Calculated properties

| Crystal | Space group | Case | observed | Theory | Remark | Result |
|---|---|---|---|---|---|---|
| SrMgF4 | C2/c | - | - | the RPA on formation and cohesion (on r2SCAN's orbitals) | - | cohesive energy by the RPA 4.94 eV per atom; formation energy by the RPA -3.97 eV per atom |
| LiYbBi | Pnma | - | - | r2SCAN+rVV10 | - | plasma frequency 0.87 eV; rms Fermi velocity 2.07 ×10⁵ m/s; resistivity times mean free path 156 ×10⁻¹⁶ Ω m²; lowest plasma frequency 0.74 eV; highest plasma frequency 0.98 eV; resistivity times mean free path along best axis 132 ×10⁻¹⁶ Ω m² |
| RbCuInF6 | P-31c | - | - | r2SCAN meta-GGA | - | magnetic moment 0.11 μB/atom |
| Y7CoCl12 | R-3 | - | - | HSE06 hybrid DFT | - | computed band gap 0.79 eV |
| ScOH | F-43m | temperature: 300 | - | Boltzmann equation in PET-MAD, on a structure that the potential relaxed and DFT didn't | - | share of the lattice thermal conductivity that is tunnelling between modes at 300 K by the Boltzmann equation in a learned potential 0.93 %; share of the heat-carrying phonons' scattering that is by four-phonon collisions at 300 K by the Boltzmann equation in a learned potential 7.3 %; free path beyond which half of the heat is carried at 300 K by the Boltzmann equation in a learned potential 22.0 nm; lattice thermal conductivity along a at 300 K by the Boltzmann equation in a learned potential 21.26 W/(m K); lattice thermal conductivity along b at 300 K by the Boltzmann equation in a learned potential 21.26 W/(m K); lattice thermal conductivity along c at 300 K by the Boltzmann equation in a learned potential 21.26 W/(m K) |
| Cd2OTe | I-42d | positive charge carriers (holes) | - | HSE06 + spin-orbit coupling | - | highest power factor over relaxation time (300 K) 19 ×10¹⁰ W/(m K² s); highest power factor over relaxation time (600 K) 35 ×10¹⁰ W/(m K² s); highest power factor over relaxation time (900 K) 42 ×10¹⁰ W/(m K² s) |
| Na3WO4Cl | P4/nmm | calculated at 300 K | - | r2SCAN meta-GGA | - | frequency below which heat is carried in 100 nm grains (50%) 57 cm-1 |
| TaN(110)/1L-PbI2 | - | - | - | r2SCAN+rVV10 with HSE06 band edges | the sheet didn't stay whole; this method failed a lab check: a barrier's change between two contacts, against spectra | hole barrier 1.972 eV |
| FrSm2CuS4 | Cmcm | - | - | r2SCAN+rVV10 | - | nearest neighbours (Cu–S) 2.34 Å; nearest neighbours (Sm–S) 2.74 Å; nearest neighbours (Fr–S) 3.39 Å |
| BaCaN | P3m1 | - | - | r2SCAN+rVV10 | - | formation energy -0.73 eV/atom |
| NaAgO | I4/mmm | - | - | r2SCAN meta-GGA | - | isochoric specific heat at 298 K 0.444 J/(g K) |
| RbInO | C2/m | - | - | r2SCAN+rVV10 shifted to the HSE06 gap | - | computed onset above band gap 0.67 eV; onset of direct absorption at 10 per μm 2.38 eV; direct absorption at 589 nm 3.5 per μm; efficiency of an ideal solar cell 0.5 μm thick by direct absorption 14.5 % |
| witherite (BaCO3) | Pnma | O vacancy, site 8d at 0.08 0.04 0.82 | - | HSE06 hybrid DFT | - | transition level above valence band (+2/+1) 1.64 eV; transition level below conduction band (+2/+1) 4.64 eV; transition level above valence band (+1/0) 2.58 eV; transition level below conduction band (+1/0) 3.69 eV; transition level above valence band (0/-1) 6.06 eV; transition level below conduction band (0/-1) 0.21 eV |
| cubic NaCl(100)/rhombohedral NaTmS2(10-14) heterojunction | - | - | - | r2SCAN+rVV10 with HSE06 band edges | 4f levels left out | valence offset (film less substrate) -2.60 eV; conduction offset (film less substrate) 0.91 eV |
| Cs3TlSiTe4 | P-43n | (110) surface | - | r2SCAN+rVV10 | - | surface energy 0.35 J/m2 |
| ordered Cs0.5K0.5PbAs | P3m1 | - | - | r2SCAN+rVV10 | - | nearest neighbours (Pb–As) 2.82 Å; nearest neighbours (K–As) 3.24 Å; nearest neighbours (Cs–As) 3.48 Å |
| CaCuSb | P6_3/mmc | Ca-on-Cu antisite | - | HSE06 hybrid DFT | - | transition level above valence band (+1/0) 0.28 eV; transition level below conduction band (+1/0) 0.01 eV |
| Sr3Al2Sn2 | Immm | - | - | r2SCAN + spin-orbit coupling | The undoped crystal's own electrons and holes change the coefficient by 10 μV/K or more up to 10²¹ per cm³ at 300 K, up to 10²¹ at 600 K and up to 10²¹ at 900 K, and the second set's often at heavier doping and lower temperature too. Those values, of which some even have their sign reversed, hang on the overlap, and on giving electrons and holes the same relaxation time. r2SCAN can close a real gap. HSE06 gives these bands no gap | undoped Seebeck coefficient with scattering by density of states (300 K) -10 μV/K; undoped Seebeck coefficient with scattering by density of states (600 K) -7 μV/K; undoped Seebeck coefficient with scattering by density of states (900 K) -2 μV/K |
| CaThB8 | Cmmm | - | - | r2SCAN meta-GGA | - | field gradient Vzz (Ca) 0.84 ×10²¹ V/m²; field gradient's asymmetry (Ca) 0.98; quadrupole coupling size (Ca) 0.825 MHz; highest NQR line (Ca) 0.158 MHz; field gradient Vzz (Th) 19.3 ×10²¹ V/m²; field gradient's asymmetry (Th) 0.34 |
| V2O5 | Cc | - | V2O5 (Pmmn): band gap = 2.17 eV (n-type, bulk oxide) | HSE06 hybrid DFT | - | computed band gap 2.96 eV |
| MgZrN2 | I4_1/amd | - | - | r2SCAN + spin-orbit coupling | The undoped crystal's own electrons and holes change the coefficient by 10 μV/K or more up to 10¹⁸ per cm³ at 900 K, and the second set's often at heavier doping and lower temperature too. Those values hang on the gap, and on giving electrons and holes the same relaxation time. r2SCAN usually makes a gap too narrow. HSE06 gives these bands a gap of 1.57 eV | undoped conductivity over relaxation time (600 K) 0.00037 ×10¹⁸ per Ω m s; undoped conductivity over relaxation time (900 K) 0.018 ×10¹⁸ per Ω m s |
| Sr3Au2Ge2 | - | slab model of the (001) surface, thickness ≈ 14 Å, indices referred to the ordered cell, Ca substituted for the outermost Sr | - | OFR2 | - | work function 3.36 eV |
| Ti2Sn | P6_3/mmc | calculated at 600 K | - | r2SCAN meta-GGA | - | frequency below which heat is carried (50%) 85 cm-1; frequency below which heat is carried (90%) 218 cm-1 |
| LaNi2Si | P6_3/mmc | - | - | r2SCAN meta-GGA | - | bulk modulus 112 GPa |